Simulation summary

Formula & Symmetry & Functional & Result \\
\hline
Sr2Cu2Zn3 & C2/m & DFT (r2SCAN) & states at the Fermi level per eV per atom of its element (Sr 4d) 0.81; states at the Fermi level per eV per atom of its element (Cu 3d) 0.082; states at the Fermi level per eV per atom of its element (Zn 3d) 0.008 \\
Ti6CoBi2 & P-62m, hexagonal & DFT (r2SCAN) & states at the Fermi level per eV per atom of its element (Ti 3d) 0.66; states at the Fermi level per eV per atom of its element (Co 3d) 0.52; states at the Fermi level per eV per atom of its element (Bi 6s) 0.004; states at the Fermi level per eV per atom of its element (Bi 6p) 0.043 \\
LaCu4Zn2 & I4/mmm, tetragonal & DFT (r2SCAN) & states at the Fermi level per eV per atom of its element (La 5d) 0.93; states at the Fermi level per eV per atom of its element (La 4f) 0.12; states at the Fermi level per eV per atom of its element (Cu 3d) 0.078; states at the Fermi level per eV per atom of its element (Zn 3d) 0.008 \\
Rh3CuAl4 & Pmmm & DFT (r2SCAN) & states at the Fermi level per eV per atom of its element (Rh 4d) 0.54; states at the Fermi level per eV per atom of its element (Cu 3d) 0.14; states at the Fermi level per eV per atom of its element (Al 3p) 0.22 \\
CaPd4Al6 & P-6m2, hexagonal & DFT (r2SCAN) & states at the Fermi level per eV per atom of its element (Ca 3d) 0.32; states at the Fermi level per eV per atom of its element (Pd 4d) 0.16; states at the Fermi level per eV per atom of its element (Al 3p) 0.30 \\
Ti2RhGa & P4/mmm, tetragonal & DFT (r2SCAN) & states at the Fermi level per eV per atom of its element (Ti 3d) 1.03; states at the Fermi level per eV per atom of its element (Rh 4d) 0.59; states at the Fermi level per eV per atom of its element (Ga 4s) 0.058; states at the Fermi level per eV per atom of its element (Ga 4p) 0.26 \\
C14 Laves phase LuOs2 & - & DFT (r2SCAN) & states at the Fermi level per eV per atom of its element (Lu 5d) 0.40; states at the Fermi level per eV per atom of its element (Lu 4f) 0.009; states at the Fermi level per eV per atom of its element (Os 5d) 1.13 \\
Y6RhP2S3 & C2/m, monoclinic & DFT (r2SCAN) & states at the Fermi level per eV per atom of its element (Y 4d) 0.68; states at the Fermi level per eV per atom of its element (Rh 4d) 0.23; states at the Fermi level per eV per atom of its element (P 3p) 0.074; states at the Fermi level per eV per atom of its element (S 3p) 0.056 \\
Mg8Ir2Cu & C2/m, monoclinic & DFT (r2SCAN) & states at the Fermi level per eV per atom of its element (Ir 5d) 0.36; states at the Fermi level per eV per atom of its element (Cu 3d) 0.051 \\
Mn2ScO6 & P-31m, trigonal & r2SCAN+U & states at the Fermi level per eV per atom of its element (Mn 3d) 0.46; states at the Fermi level per eV per atom of its element (Sc 3d) 0.091; states at the Fermi level per eV per atom of its element (O 2p) 1.02 \\
La6Ge2Te3Se & C2/m & r2SCAN+rVV10 & states at the Fermi level per eV per atom of its element (La 5d) 0.55; states at the Fermi level per eV per atom of its element (La 4f) 0.076; states at the Fermi level per eV per atom of its element (Ge 4s) 0.001; states at the Fermi level per eV per atom of its element (Ge 4p) 0.11; states at the Fermi level per eV per atom of its element (Te 5s) 0.002; states at the Fermi level per eV per atom of its element (Te 5p) 0.061 \\
La4Re6O19 & I23 & DFT (r2SCAN) & states at the Fermi level per eV per atom of its element (La 5d) 0.017; states at the Fermi level per eV per atom of its element (La 4f) 0.007; states at the Fermi level per eV per atom of its element (Re 5d) 0.28; states at the Fermi level per eV per atom of its element (O 2p) 0.036 \\
Mg4IrZn2 & R-3m, rhombohedral & DFT (r2SCAN) & states at the Fermi level per eV per atom of its element (Ir 5d) 0.33; states at the Fermi level per eV per atom of its element (Zn 3d) 0.003 \\
ScHfZrRh & P4mm, tetragonal & DFT (r2SCAN) & states at the Fermi level per eV per atom of its element (Sc 3d) 0.80; states at the Fermi level per eV per atom of its element (Hf 5d) 0.56; states at the Fermi level per eV per atom of its element (Zr 4d) 0.80; states at the Fermi level per eV per atom of its element (Rh 4d) 0.48 \\
Ca5MgZn6 & Immm & DFT (r2SCAN) & states at the Fermi level per eV per atom of its element (Ca 3d) 0.71; states at the Fermi level per eV per atom of its element (Zn 3d) 0.005 \\
RhCuZnGa & Pmmm, orthorhombic & DFT (r2SCAN) & states at the Fermi level per eV per atom of its element (Rh 4d) 0.83; states at the Fermi level per eV per atom of its element (Cu 3d) 0.18; states at the Fermi level per eV per atom of its element (Zn 3d) 0.020; states at the Fermi level per eV per atom of its element (Ga 4s) 0.063; states at the Fermi level per eV per atom of its element (Ga 4p) 0.55 \\
CuCr4TiSe8 & F-43m, cubic & DFT (r2SCAN) & states at the Fermi level per eV per atom of its element (Cu 3d) 0.077; states at the Fermi level per eV per atom of its element (Cr 3d) 0.24; states at the Fermi level per eV per atom of its element (Ti 3d) 3.19; states at the Fermi level per eV per atom of its element (Se 4p) 0.14 \\
ScZr2SnC & P4/mmm, tetragonal & DFT (r2SCAN) & states at the Fermi level per eV per atom of its element (Sc 3d) 0.65; states at the Fermi level per eV per atom of its element (Zr 4d) 1.00; states at the Fermi level per eV per atom of its element (Sn 5s) 0.028; states at the Fermi level per eV per atom of its element (Sn 5p) 0.13; states at the Fermi level per eV per atom of its element (C 2p) 0.087 \\
tantalum arsenide & P-6m2, hexagonal & DFT (r2SCAN) & states at the Fermi level per eV per atom of its element (Ta 5d) 0.26; states at the Fermi level per eV per atom of its element (As 4s) 0.001; states at the Fermi level per eV per atom of its element (As 4p) 0.011 \\
BaLa3Ru & Pmmm & DFT (r2SCAN) & states at the Fermi level per eV per atom of its element (Ba 5d) 1.33; states at the Fermi level per eV per atom of its element (La 5d) 1.12; states at the Fermi level per eV per atom of its element (La 4f) 0.080; states at the Fermi level per eV per atom of its element (Ru 4d) 0.18 \\
Sm9Sb5O5 & P4/n, tetragonal & DFT (r2SCAN) & states at the Fermi level per eV per atom of its element (Sm 5d) 0.43; states at the Fermi level per eV per atom of its element (Sb 5s) 0.004; states at the Fermi level per eV per atom of its element (Sb 5p) 0.071; states at the Fermi level per eV per atom of its element (O 2p) 0.027 \\
Y8C4O3 & C2/m, monoclinic & DFT (r2SCAN) & states at the Fermi level per eV per atom of its element (Y 4d) 0.24; states at the Fermi level per eV per atom of its element (C 2p) 0.16; states at the Fermi level per eV per atom of its element (O 2p) 0.009 \\
MgTi2Fe8Ga & R3m & DFT (r2SCAN) & states at the Fermi level per eV per atom of its element (Ti 3d) 0.48; states at the Fermi level per eV per atom of its element (Fe 3d) 0.60; states at the Fermi level per eV per atom of its element (Ga 4s) 0.019; states at the Fermi level per eV per atom of its element (Ga 4p) 0.20 \\
Fe3ZnAl4 & P4/mmm, tetragonal & DFT (r2SCAN) & states at the Fermi level per eV per atom of its element (Fe 3d) 0.81; states at the Fermi level per eV per atom of its element (Zn 3d) 0.015; states at the Fermi level per eV per atom of its element (Al 3p) 0.15 \\
Cr3NiN & P21/m & DFT (r2SCAN) & states at the Fermi level per eV per atom of its element (Cr 3d) 0.59; states at the Fermi level per eV per atom of its element (Ni 3d) 0.62; states at the Fermi level per eV per atom of its element (N 2p) 0.14 \\
Y3PtO & Cmcm, orthorhombic & DFT (r2SCAN) & states at the Fermi level per eV per atom of its element (Y 4d) 0.89; states at the Fermi level per eV per atom of its element (Pt 5d) 0.17; states at the Fermi level per eV per atom of its element (O 2p) 0.029 \\
Pd3Zn & I4/mmm, tetragonal & DFT (r2SCAN) & states at the Fermi level per eV per atom of its element (Pd 4d) 0.61; states at the Fermi level per eV per atom of its element (Zn 3d) 0.006 \\
ScPd3Ga2 & P-3m1, trigonal & DFT (r2SCAN) & states at the Fermi level per eV per atom of its element (Sc 3d) 0.57; states at the Fermi level per eV per atom of its element (Pd 4d) 0.22; states at the Fermi level per eV per atom of its element (Ga 4s) 0.063; states at the Fermi level per eV per atom of its element (Ga 4p) 0.40 \\
Sc8CuIn3 & P63mc & DFT (r2SCAN) & states at the Fermi level per eV per atom of its element (Sc 3d) 0.94; states at the Fermi level per eV per atom of its element (Cu 3d) 0.14; states at the Fermi level per eV per atom of its element (In 5s) 0.009; states at the Fermi level per eV per atom of its element (In 5p) 0.16 \\
Ca2Ag3Zn & Cm & DFT (r2SCAN) & states at the Fermi level per eV per atom of its element (Ca 3d) 0.43; states at the Fermi level per eV per atom of its element (Ag 4d) 0.029; states at the Fermi level per eV per atom of its element (Zn 3d) 0.005 \\
Ni3Pt & P4/mmm, tetragonal & DFT (r2SCAN) & states at the Fermi level per eV per atom of its element (Ni 3d) 1.44; states at the Fermi level per eV per atom of its element (Pt 5d) 0.68 \\
Sc6SiAs2Te3 & C2/m, monoclinic & DFT (r2SCAN) & states at the Fermi level per eV per atom of its element (Sc 3d) 0.68; states at the Fermi level per eV per atom of its element (Si 3p) 0.071; states at the Fermi level per eV per atom of its element (As 4s) 0.003; states at the Fermi level per eV per atom of its element (As 4p) 0.048; states at the Fermi level per eV per atom of its element (Te 5s) 0.002; states at the Fermi level per eV per atom of its element (Te 5p) 0.070 \\